Calculated properties

We ran r2SCAN on Mg6IrIn2 in P-62m and found that its ρ × λ (worst axis) is 19.4 ×10⁻¹⁶ Ω m².